Formula  Space group  Method  Remark  Result
Cr$_3$GaO  Pm$\bar{3}$m  vdW-DF-cx  -  cell volume 54.82 Å³; number of formula units Z 1
Hg4S3Te  R3m  DFT-PBEsol  -  cell volume (hexagonal axes) 659.6 Å³; number of atoms in the cell 24
CoTi  Pm$\bar{3}$m  AM05  doubtful  cell volume (2 atoms) 25.28 Å³
Ca$_2$Pd$_6$Zn$_{11}$  R$\bar{3}$m  DFT-r2SCAN  -  cell volume (hexagonal axes, 57 atoms) 916.6 Å³
Li2HOI  Pnma  PBE+D3(BJ)  -  cell volume 366.2 Å³; number of formula units Z 4
InGa$_2$AlP$_4$  Cm  GFN1-xTB (tight binding)  -  cell volume 366.6 Å³; number of formula units Z 2
L12 lanthanum tristannide  -  HSE12s  -  cell volume (Z = 1) 110.2 Å³
silver antimonate  Pm$\bar{3}$m  PET-OMat-S (machine-learned potential)  -  cell volume 63.54 Å³; number of formula units Z 1
rocksalt niobium monocarbide  Fm$\bar{3}$m  DFT-PBEsol  -  cell volume (Z = 4) 88.08 Å³
Ca$_2$Rh$_3$Zn  R$\bar{3}$m  DFT-PBEsol  -  cell volume (hexagonal axes, 18 atoms) 311.5 Å³
Zr$_6$SiP$_2$  P$\bar{6}$2m  DFT-r2SCAN  -  cell volume (Z = 1) 171.5 Å³
Zr$_5$Mn$_4$Ni  P4/mmm  DFT-r2SCAN  -  cell volume 183.4 Å³; number of atoms in the cell 10; volume per atom 18.34 Å³
Ag$_3$AuO$_2$  C2/m  r²SCAN+rVV10  -  cell volume 205.7 Å³; number of atoms in the cell 12
Sr$_2$TiBiSe$_6$  P4/mmm  SevenNet-l3i5 (machine-learned potential)  -  cell volume 295.8 Å³; number of atoms in the cell 10
Pt$_5$Au$_3$  I4/mmm  DFT-PBE  -  cell volume 262.7 Å³; number of formula units Z 2; volume per atom 16.42 Å³
sodium sulphite  P$\bar{3}$  DFT-HSE06  -  cell volume (Z = 2) 159.6 Å³; volume per atom 13.30 Å³
Mg$_2$Zn$_2$S$_3$O  Cm  DFT-r2SCAN  -  cell volume 293.3 Å³; number of atoms in the cell 16; volume per atom 18.33 Å³
Cu4ZnHgSn2Se6Te2  Cm  SevenNet-0 (machine-learned potential)  -  cell volume 835.8 Å³; number of atoms in the cell 32
YScGe  P4/nmm  DFT-r2SCAN  -  cell volume 139.1 Å³; number of atoms in the cell 6
Ta$_2$Nb$_4$Mo$_5$W  Cm  DFT-PBEsol  -  cell volume 391.6 Å³; number of formula units Z 2
Mo$_3$As$_2$Te$_2$  R3m  r²SCAN+rVV10  -  cell volume (hexagonal axes) 422.3 Å³; number of atoms in the cell 21
cadmium metaphosphate  P$\bar{3}$1m  DFT-PBEsol  -  cell volume (Z = 1) 87.86 Å³
Ce$_3$Ga  Pm$\bar{3}$m  DFT-PBEsol  -  cell volume (Z = 1) 93.32 Å³
Sc6O4N  C2  DFT-HSE06  -  cell volume 266.1 Å³; number of atoms in the cell 22